Simulation summary

* AlVMoO7 (Pnma): r²SCAN unit cell volume (Z = 4) 561.2 Å³